NbCo2CdP3 [Pm]
functional: r²SCAN+rVV10
remark: the magnetic order is undecided
net moment: 0.3 μB per formula unit

Au₃SeF [P1, No. 1]
functional: r²SCAN+rVV10
magnetic moment: 0.00 μB/formula unit

Y₃Cr₅O₁₂ [Ia3̄d, No. 230]
functional: rev-vdW-DF2+U
remark: another spin order may be lower
magnetic moment per formula unit: 15.0 μB

ZnNi₄O₈ [R3̄m, No. 166]
functional: r²SCAN+U
net magnetic moment per formula unit: 0.00 μB

Ca₃CePd₄ [P4/mmm, No. 123]
functional: SOGGA
remark: another spin order may be lower
total magnetic moment: 0.51 μB/formula unit

VCrAlC [P6₃mc, No. 186]
functional: r2SCAN
net moment: 0.00 μB/formula unit

Zn₂Si₂As₃P [C2, No. 5]
functional: r²SCAN+rVV10
net magnetic moment: 0.00 μB per formula unit

Mg₃ZrCo₈ [R3m, No. 160]
functional: r2SCAN
net moment per formula unit: 11.88 μB

NbCrC₂ [P4/mmm, No. 123]
functional: PBEsol+SOC
remark: another spin order may be lower
magnetic moment: 1.72 μB per formula unit

YRhGa [Pnma, No. 62]
functional: r2SCAN
net moment per formula unit: 0.00 μB

chromium tantalate (CrTaO₄) [I4₁md, No. 109]
functional: r²SCAN+U
net magnetic moment per formula unit: 0.00 μB

Ba₂AuBi [Fm3̄m, No. 225]
functional: r2SCAN
net moment per formula unit: 0.00 μB

YIr₂O₆ [P3̄1m, No. 162]
functional: HSE06
remark: not the ground state
net moment: 3.00 μB/formula unit

Y₃Tl [P6₃/mmc, No. 194]
functional: r2SCAN
total spin moment: 1.90 μB per formula unit

Co₃ZnF₈ [P2/m, No. 10]
functional: LDA+U
remark: another spin order may be lower
total spin moment: 9.0 μB/formula unit

digallium pentatelluride (Ga₂Te₅) [P4/nnc, No. 126]
functional: r²SCAN+rVV10
total magnetic moment per formula unit: 0.00 μB

LaAl [Cmcm, No. 63]
functional: r²SCAN+rVV10
magnetic moment: 0.00 μB/formula unit

tungsten(VI) oxide (WO₃) [Pnma, No. 62]
functional: r²SCAN+rVV10
magnetic moment per formula unit: 0.00 μB

La2Mn2Si2C [C2/m]
functional: r2SCAN
magnetic moment: 0.00 μB per formula unit

hydrogen peroxide (H₂O₂) [P4₁2₁2, No. 92]
functional: r²SCAN+D4
net magnetic moment: 0.00 μB/formula unit

NiWO4 [P2/c]
functional: r²SCAN+U
magnetic moment per formula unit: 0.00 μB

BaVSn₂F₈ [P1̄, No. 2]
functional: r²SCAN+D3(BJ)-ATM
net magnetic moment per formula unit: 3.0 μB

NiCr(PO4)2 [C2/m]
functional: r2SCAN
total spin moment: 0.00 μB per formula unit

HfCoNiIn [F4̄3m, No. 216]
functional: HSEsol
magnetic moment: 2.0 μB per formula unit

RePdAgIn [F-43m]
functional: PBEsol
remark: another spin order may be lower
total magnetic moment per formula unit: 2.11 μB

inverse trirutile Cr₂WO₆
functional: r²SCAN+U
total spin moment: 0.00 μB per formula unit

Ag2CuTaTe4 [P-42m]
functional: HSE06
magnetic moment: 0.00 μB per formula unit

InTeS₂ [R3̄m, No. 166]
functional: r²SCAN+rVV10
net magnetic moment per formula unit: 0.00 μB

Cu2Ga2Se3S [C2]
functional: HSE06
magnetic moment per formula unit: 0.00 μB

AgAl₅Te₈ [P4̄2m, No. 111]
functional: r²SCAN+rVV10
total magnetic moment: 0.00 μB per formula unit

Mg₁₀Ni₅O₁₆ [I4/mmm, No. 139]
functional: r²SCAN+U
total magnetic moment per formula unit: 0.00 μB

HfW₂Mo₉N₆ [Imm2, No. 44]
functional: r2SCAN
magnetic moment per formula unit: 0.00 μB